FeSbS (space group P21/c), Fe vacancy, in the growth that favours it most by r2SCAN with HSE06 band edges (remark: further charges may be stable) => energy of formation for net charge +2 with the electron chemical potential at the VBM 1.39 eV, energy of formation for net charge +1 with the electron chemical potential at the VBM 0.98 eV, energy of formation for net charge 0 with the electron chemical potential at the VBM 1.71 eV, energy of formation for net charge -1 with the electron chemical potential at the VBM 2.51 eV, energy of formation for net charge -2 with the electron chemical potential at the VBM 3.64 eV
rhombohedral Bi₂Se₂S (space group R3m), selenium on the bismuth site (SeBi), 3a site at x = 0, y = 0, z = 0, growth conditions giving the lowest defect formation energy by r2SCAN+rVV10 with HSE06 band edges (remark: further charges may be stable) => energy of formation for net charge +1 with the electron chemical potential at the VBM 0.35 eV, energy of formation for net charge 0 with the electron chemical potential at the VBM 0.97 eV, energy of formation for net charge -1 with the electron chemical potential at the VBM 1.49 eV
In7GeIrO8 (space group F-43m), Ir vacancy, in the growth that favours it most by r2SCAN with HSE06 band edges => energy of formation for net charge +2 with the electron chemical potential at the VBM 0.64 eV, energy of formation for net charge +1 with the electron chemical potential at the VBM 0.75 eV, energy of formation for net charge 0 with the electron chemical potential at the VBM 2.13 eV
orthorhombic CaTiO3 (space group Pnma), Li on Ca's site, in the growth that favours it most by r2SCAN with HSE06 band edges (remark: further charges may be stable; By its imaginary polar vibration the perfect crystal would distort at 0 K, and these numbers are for the undistorted form) => energy of formation for net charge +2 with the electron chemical potential at the VBM 0.30 eV, energy of formation for net charge +1 with the electron chemical potential at the VBM 1.19 eV, energy of formation for net charge -1 with the electron chemical potential at the VBM 2.75 eV
Sr3B6O11F2 (space group P21), F vacancy, site 2a at 0.34 0.44 0.9, in the growth that favours it most by r2SCAN with HSE06 band edges (remark: further charges may be stable) => energy of formation for net charge +1 with the electron chemical potential at the VBM -3.40 eV, energy of formation for net charge 0 with the electron chemical potential at the VBM 1.71 eV, energy of formation for net charge -1 with the electron chemical potential at the VBM 7.85 eV
LuY3O6 (space group C2), F on O's site, site 4c at 0.1 0.41 0.49, in the growth that favours it most by r2SCAN with HSE06 band edges => energy of formation for net charge +1 with the electron chemical potential at the VBM -4.18 eV
tetragonal STO (space group P4mm), lithium substituting for strontium (LiSr), under the most favorable growth conditions for the defect by r2SCAN with HSE06 band edges (remark: By its imaginary polar vibration the perfect crystal would distort at 0 K, and these numbers are for the undistorted form) => energy of formation for net charge +1 with the electron chemical potential at the VBM 1.84 eV, energy of formation for net charge -1 with the electron chemical potential at the VBM 2.66 eV
rutile germania (space group P4₂/mnm), aluminum substituting for germanium (AlGe), under the most favorable growth conditions for the defect by r2SCAN with HSE06 band edges (remark: further charges may be stable) => energy of formation for net charge +1 with the electron chemical potential at the VBM 2.49 eV, energy of formation for net charge 0 with the electron chemical potential at the VBM 1.50 eV, energy of formation for net charge -1 with the electron chemical potential at the VBM 2.19 eV
cubic antiperovskite K₃OI, hydrogen interstitial (Hᵢ), under the most favorable growth conditions for the defect by r2SCAN+rVV10 with HSE06 band edges (remark: further charges may be stable) => energy of formation for net charge +1 with the electron chemical potential at the VBM -1.16 eV, energy of formation for net charge -1 with the electron chemical potential at the VBM 3.26 eV
brownmillerite Sr₂ScGaO₅, magnesium substituting for gallium (MgGa), under the most favorable growth conditions for the defect by r2SCAN with HSE06 band edges (remark: further charges may be stable) => energy of formation for net charge +1 with the electron chemical potential at the VBM 1.88 eV, energy of formation for net charge -1 with the electron chemical potential at the VBM 1.83 eV
monoclinic Cu₂ZrTe₃ (space group C2/m), niobium substituting for zirconium (NbZr), under the most favorable growth conditions for the defect by r2SCAN+rVV10 with HSE06 band edges => energy of formation for net charge +1 with the electron chemical potential at the VBM 0.55 eV, energy of formation for net charge 0 with the electron chemical potential at the VBM 0.67 eV, energy of formation for net charge -1 with the electron chemical potential at the VBM 1.27 eV, energy of formation for net charge -2 with the electron chemical potential at the VBM 2.19 eV
monoclinic Ga₂TeS₂ (space group Cc), sulfur vacancy (VS), 4a site at x = 0.19, y = 0.09, z = 0.61, growth conditions giving the lowest defect formation energy by r2SCAN+rVV10 with HSE06 band edges => energy of formation for net charge +2 with the electron chemical potential at the VBM 0.46 eV, energy of formation for net charge +1 with the electron chemical potential at the VBM 1.06 eV, energy of formation for net charge 0 with the electron chemical potential at the VBM 0.94 eV, energy of formation for net charge -1 with the electron chemical potential at the VBM 2.83 eV, energy of formation for net charge -2 with the electron chemical potential at the VBM 4.76 eV
beta-lithium orthotantalate, native tantalum interstitial (Taᵢ), under the most favorable growth conditions for the defect by r2SCAN with HSE06 band edges => energy of formation for net charge +5 with the electron chemical potential at the VBM -16.81 eV, energy of formation for net charge +4 with the electron chemical potential at the VBM -12.96 eV, energy of formation for net charge +3 with the electron chemical potential at the VBM -9.38 eV, energy of formation for net charge +2 with the electron chemical potential at the VBM -5.12 eV, energy of formation for net charge 0 with the electron chemical potential at the VBM 4.09 eV
Ag2Ga2TeSe3 (space group C2), Fe on Ga's site, in the growth that favours it most by r2SCAN+rVV10 with HSE06 band edges => energy of formation for net charge +1 with the electron chemical potential at the VBM 0.56 eV, energy of formation for net charge 0 with the electron chemical potential at the VBM 0.33 eV, energy of formation for net charge -1 with the electron chemical potential at the VBM 1.27 eV, energy of formation for net charge -2 with the electron chemical potential at the VBM 3.52 eV
tetragonal OsGa₃ (space group P4₂/mnm), aluminum substituting for gallium (AlGa), Wyckoff 8j, (x, y, z) = (0.35, 0.35, 0.27), defect E_f minimized over growth conditions by r2SCAN with HSE06 band edges => energy of formation for net charge 0 with the electron chemical potential at the VBM 0.07 eV, energy of formation for net charge -2 with the electron chemical potential at the VBM 2.97 eV
orthorhombic RuAsP (space group Pmn2₁), arsenic vacancy (VAs), under the most favorable growth conditions for the defect by r2SCAN with HSE06 band edges => energy of formation for net charge -1 with the electron chemical potential at the VBM 3.41 eV
trigonal BaGeTeO₆ (space group P312), oxygen vacancy (VO), under the most favorable growth conditions for the defect by r2SCAN with HSE06 band edges (remark: further charges may be stable) => energy of formation for net charge +2 with the electron chemical potential at the VBM -3.19 eV, energy of formation for net charge +1 with the electron chemical potential at the VBM -0.89 eV, energy of formation for net charge 0 with the electron chemical potential at the VBM 1.51 eV
langasite-type La₃Ga₅SnO₁₄, nitrogen substituting for oxygen (NO), at (0.08, 0.23, 0.76), Wyckoff 6g, synthesis conditions most conducive to this defect by r2SCAN with HSE06 band edges (remark: By its imaginary polar vibration the perfect crystal would distort at 0 K, and these numbers are for the undistorted form) => energy of formation for net charge +3 with the electron chemical potential at the VBM -1.52 eV, energy of formation for net charge 0 with the electron chemical potential at the VBM 2.82 eV, energy of formation for net charge -1 with the electron chemical potential at the VBM 5.14 eV
YSbSe3 (space group P21/m), Dy on Y's site, in the growth that favours it most by r2SCAN+rVV10 with HSE06 band edges => energy of formation for net charge 0 with the electron chemical potential at the VBM 0.07 eV
tetragonal ordered Cd₀.₇₅Zn₀.₂₅Te (space group I4̄2m), zinc on the cadmium site (ZnCd), defect at 4d (0, 0.5, 0.25), synthesis conditions under which it forms most readily by r2SCAN+rVV10 with HSE06 band edges => energy of formation for net charge 0 with the electron chemical potential at the VBM 0.04 eV
cubic cesium hexachlorogermanate (space group Fm3̄m), hydrogen interstitial (Hᵢ), under the most favorable growth conditions for the defect by r2SCAN+rVV10 with HSE06 band edges => energy of formation for net charge +1 with the electron chemical potential at the VBM -1.16 eV, energy of formation for net charge 0 with the electron chemical potential at the VBM 1.49 eV, energy of formation for net charge -1 with the electron chemical potential at the VBM 4.60 eV
Zr3O3N2 (space group Cm), Al on Zr's site, site 2a at 0.72 0 0.87, in the growth that favours it most by r2SCAN with HSE06 band edges (remark: further charges may be stable) => energy of formation for net charge 0 with the electron chemical potential at the VBM 3.55 eV, energy of formation for net charge -1 with the electron chemical potential at the VBM 4.00 eV
tetragonal YAgTe₂ (space group P4̄2₁m), silver vacancy (VAg), under the most favorable growth conditions for the defect by r2SCAN+rVV10 with HSE06 band edges => energy of formation for net charge 0 with the electron chemical potential at the VBM 0.77 eV, energy of formation for net charge -1 with the electron chemical potential at the VBM 0.79 eV
Mg3ZnO4 (space group Pm-3m), F on O's site, site 3d at 0.5 0 0, in the growth that favours it most by r2SCAN with HSE06 band edges => energy of formation for net charge +1 with the electron chemical potential at the VBM -1.64 eV, energy of formation for net charge 0 with the electron chemical potential at the VBM 2.54 eV
AlN (space group F-43m), Pr on Al's site, in the growth that favours it most by r2SCAN with HSE06 band edges => energy of formation for net charge +1 with the electron chemical potential at the VBM 2.23 eV, energy of formation for net charge 0 with the electron chemical potential at the VBM 3.26 eV
monoclinic Cd₃Se₂S (space group Cc), native selenium interstitial (Seᵢ), under the most favorable growth conditions for the defect by r2SCAN+rVV10 with HSE06 band edges => energy of formation for net charge +2 with the electron chemical potential at the VBM 1.17 eV, energy of formation for net charge +1 with the electron chemical potential at the VBM 1.26 eV, energy of formation for net charge 0 with the electron chemical potential at the VBM 1.72 eV
orthorhombic La₃BO₃N₂ (space group Pnma), lanthanum vacancy (VLa), 4c site at fractional coordinates (0.13, 0.25, 0.73), growth optimized for forming this defect by r2SCAN with HSE06 band edges => energy of formation for net charge +3 with the electron chemical potential at the VBM 3.55 eV, energy of formation for net charge +2 with the electron chemical potential at the VBM 4.87 eV, energy of formation for net charge +1 with the electron chemical potential at the VBM 6.15 eV, energy of formation for net charge -1 with the electron chemical potential at the VBM 7.63 eV, energy of formation for net charge -2 with the electron chemical potential at the VBM 8.18 eV, energy of formation for net charge -3 with the electron chemical potential at the VBM 9.27 eV
orthorhombic YSi₃N₅ (space group P2₁2₁2₁), native nitrogen interstitial (Nᵢ), under the most favorable growth conditions for the defect by r2SCAN with HSE06 band edges => energy of formation for net charge +1 with the electron chemical potential at the VBM 2.33 eV, energy of formation for net charge 0 with the electron chemical potential at the VBM 4.56 eV, energy of formation for net charge -1 with the electron chemical potential at the VBM 6.97 eV, energy of formation for net charge -3 with the electron chemical potential at the VBM 12.94 eV
triclinic Te₃SeO₈ (space group P1̄), sulfur substituting for oxygen (SO), 2i site, fractional coordinates 0.32, 0.36, 0.07, growth regime where this defect forms most readily by r2SCAN+rVV10 with HSE06 band edges (remark: further charges may be stable) => energy of formation for net charge +4 with the electron chemical potential at the VBM -1.35 eV, energy of formation for net charge +3 with the electron chemical potential at the VBM -0.16 eV, energy of formation for net charge +2 with the electron chemical potential at the VBM 1.15 eV, energy of formation for net charge 0 with the electron chemical potential at the VBM 3.56 eV, energy of formation for net charge -1 with the electron chemical potential at the VBM 6.42 eV, energy of formation for net charge -2 with the electron chemical potential at the VBM 8.78 eV
tetragonal cadmium diphosphide (space group I4₁22), nitrogen substituting for phosphorus (NP), under the most favorable growth conditions for the defect by r2SCAN with HSE06 band edges => energy of formation for net charge +2 with the electron chemical potential at the VBM 2.57 eV, energy of formation for net charge +1 with the electron chemical potential at the VBM 2.10 eV, energy of formation for net charge 0 with the electron chemical potential at the VBM 1.85 eV, energy of formation for net charge -1 with the electron chemical potential at the VBM 3.86 eV, energy of formation for net charge -2 with the electron chemical potential at the VBM 5.57 eV
monoclinic neodymium iodate (space group P2₁/c), europium substituting for neodymium (EuNd), equilibrated with the crystal's decomposition phases by r2SCAN with HSE06 band edges => energy of formation for net charge +2 with the electron chemical potential at the VBM 0.50 eV, energy of formation for net charge 0 with the electron chemical potential at the VBM 0.31 eV, energy of formation for net charge -1 with the electron chemical potential at the VBM 3.52 eV, energy of formation for net charge -2 with the electron chemical potential at the VBM 8.58 eV
Sn2TeSe6 (space group C2/m), Te vacancy, in the growth that favours it most by r2SCAN+rVV10 with HSE06 band edges => energy of formation for net charge +2 with the electron chemical potential at the VBM 1.54 eV, energy of formation for net charge +1 with the electron chemical potential at the VBM 1.52 eV, energy of formation for net charge 0 with the electron chemical potential at the VBM 1.44 eV, energy of formation for net charge -2 with the electron chemical potential at the VBM 2.78 eV, energy of formation for net charge -3 with the electron chemical potential at the VBM 4.00 eV